Computed values

PtFeV₂ (P4/mmm) was studied in DFT (r2SCAN), where its colour parameter L* equals 80, its a* coordinate in CIELAB color space equals 2, its color parameter b* equals -3 and its colour coordinate C* (CIELAB) equals 4. Pd₄MgCa₂Si₃ (P4̄m2) was studied in DFT (r2SCAN), where its colour parameter L* equals 84, its a* coordinate in CIELAB color space equals -3, its color parameter b* equals 15 and its colour coordinate C* (CIELAB) equals 16. In₂ZrSb (P4mm) was studied in DFT (r2SCAN), where its colour parameter L* equals 82, its a* coordinate in CIELAB color space equals 2, its color parameter b* equals 3 and its colour coordinate C* (CIELAB) equals 4. GaPt₂Mg (I4/mmm) was studied in DFT (r2SCAN), where its colour parameter L* equals 77, its a* coordinate in CIELAB color space equals 9, its color parameter b* equals 4 and its colour coordinate C* (CIELAB) equals 10. La₃Ge₂Si₂ (C2/m) was studied in DFT (r2SCAN), where its colour parameter L* equals 75, its a* coordinate in CIELAB color space equals 2, its color parameter b* equals 2 and its colour coordinate C* (CIELAB) equals 3. DyPo (Fm3̄m) was studied in r2SCAN+rVV10, where its colour parameter L* equals 54, its a* coordinate in CIELAB color space equals 23, its color parameter b* equals 4 and its colour coordinate C* (CIELAB) equals 24. Sc4RhGa12 (Im-3m) was studied in DFT (r2SCAN), where its colour parameter L* equals 79, its a* coordinate in CIELAB color space equals 0.00, its color parameter b* equals 2 and its colour coordinate C* (CIELAB) equals 2. Within DFT (r2SCAN), δ-Ni2Al3 (P-3m1) is found to have a colour parameter L* of 72, an a* coordinate in CIELAB color space of 1, a color parameter b* of 6 and a colour coordinate C* (CIELAB) of 6. Within DFT (r2SCAN), LaMgZn10 (Pmmm) is found to have a colour parameter L* of 86, an a* coordinate in CIELAB color space of -1, a color parameter b* of 1 and a colour coordinate C* (CIELAB) of 2. Al₇Cu₂La₃ (R3̄m) was studied in DFT (r2SCAN), where its colour parameter L* equals 84, its a* coordinate in CIELAB color space equals -1, its color parameter b* equals 1 and its colour coordinate C* (CIELAB) equals 2. InMoZr₆ (R3̄) was studied in DFT (r2SCAN), where its colour parameter L* equals 81, its a* coordinate in CIELAB color space equals -1, its color parameter b* equals 3 and its colour coordinate C* (CIELAB) equals 4. Within DFT (r2SCAN), In₆LaCa (P4/mmm) is found to have a colour parameter L* of 91, an a* coordinate in CIELAB color space of -2, a color parameter b* of 4 and a colour coordinate C* (CIELAB) of 4. Within DFT (r2SCAN), SnGa₃Mg₃ (P6₃/m) is found to have a colour parameter L* of 93, an a* coordinate in CIELAB color space of 0.00, a color parameter b* of 0.00 and a colour coordinate C* (CIELAB) of 0.00. Within DFT (r2SCAN), Ru₃Nb₂Zr (P4/mmm) is found to have a colour parameter L* of 78, an a* coordinate in CIELAB color space of 1, a color parameter b* of -6 and a colour coordinate C* (CIELAB) of 6. MgPd6Ga5 (Cmmm) was studied in DFT (r2SCAN), where its colour parameter L* equals 76, its a* coordinate in CIELAB color space equals 10, its color parameter b* equals 16 and its colour coordinate C* (CIELAB) equals 19. Within DFT (r2SCAN), PdRhZr₄ (P4/mcc) is found to have a colour parameter L* of 82, an a* coordinate in CIELAB color space of -1, a color parameter b* of 6 and a colour coordinate C* (CIELAB) of 6. Within DFT (r2SCAN), CaPd2Zn (R-3m) is found to have a colour parameter L* of 75, an a* coordinate in CIELAB color space of 1, a color parameter b* of 3 and a colour coordinate C* (CIELAB) of 3. Ru₃Nb (I4/mmm) was studied in DFT (r2SCAN), where its colour parameter L* equals 86, its a* coordinate in CIELAB color space equals -1, its color parameter b* equals 2 and its colour coordinate C* (CIELAB) equals 3. Within DFT (r2SCAN), IrCo₂Hf (P4/mmm) is found to have a colour parameter L* of 80, an a* coordinate in CIELAB color space of -2, a color parameter b* of 2 and a colour coordinate C* (CIELAB) of 3. Within DFT (r2SCAN), Zn₃Zr (P6₃/mmc) is found to have a colour parameter L* of 76, an a* coordinate in CIELAB color space of 0.00, a color parameter b* of 3 and a colour coordinate C* (CIELAB) of 3. Within DFT (r2SCAN), hP16-tungsten triboride is found to have a colour parameter L* of 72, an a* coordinate in CIELAB color space of 6, a color parameter b* of 2 and a colour coordinate C* (CIELAB) of 6. Within DFT (r2SCAN), RuNi₂Se₄ (P1̄) is found to have a colour parameter L* of 75, an a* coordinate in CIELAB color space of 1, a color parameter b* of 4 and a colour coordinate C* (CIELAB) of 4. Within DFT (r2SCAN), Pt₃Si₂ (Cmcm) is found to have a colour parameter L* of 76, an a* coordinate in CIELAB color space of 3, a color parameter b* of 3 and a colour coordinate C* (CIELAB) of 4. Within DFT (r2SCAN), InCu₃La₂Ge₄ (P4̄m2) is found to have a colour parameter L* of 78, an a* coordinate in CIELAB color space of 0.00, a color parameter b* of 0.00 and a colour coordinate C* (CIELAB) of 0.00.